Crystal; Symmetry; Case; Method; Remark; Result
GaAlO3; R32, #155; substitutional Cr on the Ga site (Cr(Ga)); r2SCAN with HSE06 band edges; further charges may be stable; "transition level above valence band (+2/+1) 1.00 eV; transition level below conduction band (+2/+1) 5.02 eV; transition level above valence band (+1/0) 1.85 eV; transition level below conduction band (+1/0) 4.17 eV; transition level above valence band (0/-1) 5.99 eV; transition level below conduction band (0/-1) 0.04 eV"
Li2PtH6; Fm-3m; Mg on Li's site; r2SCAN with HSE06 band edges; -; "transition level above valence band (+1/0) 3.86 eV; transition level below conduction band (+1/0) 0.03 eV"
Sc2Se2S; C2/m, #12; substitutional F on the S site (F(S)); HSE06; -; "transition level above valence band (+1/0) 1.52 eV; transition level below conduction band (+1/0) 0.01 eV"
BaDy2PdO5; P4/mbm; Dy vacancy; r2SCAN with HSE06 band edges; "further charges may be stable; 4f levels left out"; "transition level above valence band (-2/-3) 0.96 eV; transition level below conduction band (-2/-3) 2.92 eV"
Ca2Al2O5; Fmmm; O vacancy, site 8f at 0.25 0.25 0.25; DD-RSH-CAM; further charges may be stable; "transition level above valence band (+2/+1) 4.30 eV; transition level below conduction band (+2/+1) 2.66 eV; transition level above valence band (+1/0) 5.08 eV; transition level below conduction band (+1/0) 1.88 eV"
SbOF3; P-1, #2; missing F atom (v(F)), site 2i at 0.4 0.13 0.27; r2SCAN+rVV10 with HSE06 band edges; -; "transition level above valence band (+1/0) 2.98 eV; transition level below conduction band (+1/0) 1.91 eV; transition level above valence band (0/-1) 3.21 eV; transition level below conduction band (0/-1) 1.69 eV"
baddeleyite-type HfO2; -; substitutional Na on the Hf site (Na(Hf)); DD-RSH-CAM; further charges may be stable; "transition level above valence band (+1/0) 1.36 eV; transition level below conduction band (+1/0) 5.51 eV; transition level above valence band (0/-1) 2.25 eV; transition level below conduction band (0/-1) 4.61 eV; transition level above valence band (-1/-3) 2.30 eV; transition level below conduction band (-1/-3) 4.56 eV"
wurtzite AlN; P63mc; As on N's site; HSE06; As_N can rearrange into a lower defect; "transition level above valence band (+3/+2) 0.38 eV; transition level below conduction band (+3/+2) 5.22 eV; transition level above valence band (+2/+1) 0.62 eV; transition level below conduction band (+2/+1) 4.98 eV; transition level above valence band (+1/0) 1.25 eV; transition level below conduction band (+1/0) 4.35 eV"
diamond cubic Si; -; pair made of interstitial F and interstitial C (F(i)–C(i)); HSE06; at or just beyond a band edge in HSE06; "transition level above valence band (+2/0) -0.06 eV; transition level below conduction band (+2/0) 1.20 eV"
Ni2Sc2O7; Fd-3m; Hf on Sc's site; r2SCAN with HSE06 band edges; further charges may be stable; "transition level above valence band (+1/0) 1.97 eV; transition level below conduction band (+1/0) 0.03 eV"
B-Ta2O5; -; interstitial N (N(i)); HSE06; -; "transition level above valence band (0/-1) 2.97 eV; transition level below conduction band (0/-1) 1.73 eV; transition level above valence band (-1/-3) 3.74 eV; transition level below conduction band (-1/-3) 0.96 eV"
BaRh2Si9; C2/c; Al on Si's site, site 8f at 0.13 0.46 0.39; r2SCAN with HSE06 band edges; -; "transition level above valence band (0/-1) 0.00 eV; transition level below conduction band (0/-1) 0.34 eV"